Simulation summary

We ran DFT (PBEsol) on HgCdSTe (R3m) and found that its lowest optical phonon at the zone centre (negative if imaginary) is 24.58 cm⁻¹, its mean linear thermal expansion coefficient at 300 K is 6.710 10⁻⁶/K, its mean Grüneisen parameter at 300 K is 0.714, its heat capacity at constant pressure at 300 K is 96.36 J/(mol K) and its entropy at 298.15 K is 182.96 J/(mol K). When Zr2InN (P63/mmc) is calculated with r2SCAN meta-GGA, the vibrational entropy (50 K) is 9.6 J/(mol K), the vibrational entropy (100 K) is 34.4 J/(mol K), the vibrational entropy (200 K) is 78.8 J/(mol K), the vibrational entropy (298 K) is 111.6 J/(mol K), the vibrational entropy (600 K) is 176.4 J/(mol K) and the vibrational entropy (1000 K) is 226.4 J/(mol K). We ran r²SCAN+rVV10 on amorphous Ta40Hf28Al16Zr16 oxide (remark: a learned potential made the glass) and found that its vibrational entropy at 300 K is 2.29 k_B per atom and its zero-point energy is 73.0 meV/atom. We ran r2SCAN meta-GGA on Ca2Si5N8 (Cc) and found that its volume at 300 K is 12.11 Å³/atom, its density at 300 K is 3.04 g/cm³, its static bulk modulus is 174 GPa, its bulk modulus at 0 K is 170 GPa, its bulk modulus at 300 K is 170 GPa and its heat capacity at constant pressure at 300 K is 225 J/(mol K). We ran r2SCAN meta-GGA on Sc3Pt2Zn (P-3m1) and found that its energy above hull is 8 meV/atom, its cohesive energy is 5.19 eV/atom, its states at Fermi level is 0.55 per eV per atom, its unenhanced Sommerfeld coefficient is 7.80 mJ/(mol K²), its density is 9.14 g/cm³ and its formation energy with spin-orbit coupling is -1.022 eV/atom. We ran r²SCAN+rVV10 on SrAu2Sb2 (P21/m) and found that its energy above hull is 43 meV/atom, its cohesive energy is 3.61 eV/atom, its states at Fermi level is 0.26 per eV per atom, its unenhanced Sommerfeld coefficient is 3.10 mJ/(mol K²), its density is 9.49 g/cm³ and its formation energy with spin-orbit coupling is -0.580 eV/atom. When Ag3In co-doped with Pt (2 of 15 Ag sites) and Ga (1 of 5 In sites) is calculated with r2SCAN meta-GGA (remark: it fails the test of stability), the volume change on forming from the elements is -6.19 %, the heat of formation is -0.1015 eV/atom and the energy above competing phases is 0.091 eV/atom. We ran r2SCAN meta-GGA on BaRhP (Cmce) and found that its energy above hull is 0.0 meV/atom, its cohesive energy is 4.75 eV/atom, its states at Fermi level is 0.79 per eV per atom, its unenhanced Sommerfeld coefficient is 5.61 mJ/(mol K²) and its density is 6.10 g/cm³. We ran r2SCAN meta-GGA on CdY2Ag (Fm-3m) and found that its lowest optical phonon at the zone centre (negative if imaginary) is 62.28 cm⁻¹, its mean linear thermal expansion coefficient at 300 K is 12.84 10⁻⁶/K, its mean Grüneisen parameter at 300 K is 1.546, its heat capacity at constant pressure at 300 K is 101.68 J/(mol K) and its entropy at 298.15 K is 189.04 J/(mol K). When Cu3Sn with 12/30 of the Cu sublattice occupied by Zn is calculated with r2SCAN meta-GGA (remark: it fails the test of stability), the volume change on forming from the elements is -2.74 %, the heat of formation is 0.0349 eV/atom and the energy above competing phases is 0.12 eV/atom. When Co3Cu (P4/mmm) is calculated with PBEsol+DMFT, the electronic heat capacity coefficient γ is 40.32 mJ/(mol K²). When Al4Si3O12 (I-42d) is calculated with r²SCAN, harmonic, the ratio of the lowest phonon gap's upper edge to its lower (1 if there is no gap) by r2SCAN is 1.16, the zero-point energy by r2SCAN is 99.6 meV per atom and the vibrational entropy at 298 K by r2SCAN is 200 J/(mol K). Experiment gives InN (wurtzite, P63mc) a heat capacity of 41.8 J/(mol K) (300 K). We ran r2SCAN meta-GGA on cubic InN and found that its isochoric heat capacity (50 K) is 9.2 J/(mol K), its isochoric heat capacity (100 K) is 18.8 J/(mol K), its isochoric heat capacity (200 K) is 31.2 J/(mol K), its isochoric heat capacity (298 K) is 38.8 J/(mol K), its isochoric heat capacity (600 K) is 46.6 J/(mol K) and its isochoric heat capacity (1000 K) is 48.6 J/(mol K). We ran r2SCAN meta-GGA on Y2Pt4CuAs3 (P-4m2) and found that its energy above hull is 150 meV/atom, its cohesive energy is 5.18 eV/atom, its states at Fermi level is 0.48 per eV per atom, its unenhanced Sommerfeld coefficient is 11.3 mJ/(mol K²), its density is 11.3 g/cm³ and its formation energy with spin-orbit coupling is -0.813 eV/atom. We ran r2SCAN meta-GGA on Ti4Sb2P (Pbam) and found that its energy above hull is 99 meV/atom, its cohesive energy is 4.64 eV/atom, its states at Fermi level is 0.80 per eV per atom, its unenhanced Sommerfeld coefficient is 13.23 mJ/(mol K²), its density is 5.80 g/cm³ and its formation energy with spin-orbit coupling is -0.756 eV/atom. When Rh3SbTe (Pmc21) is calculated with r2SCAN meta-GGA, the energy above hull is 33 meV/atom, the cohesive energy is 4.58 eV/atom, the states at Fermi level is 0.51 per eV per atom, the unenhanced Sommerfeld coefficient is 5.95 mJ/(mol K²), the density is 9.53 g/cm³ and the formation energy with spin-orbit coupling is -0.340 eV/atom.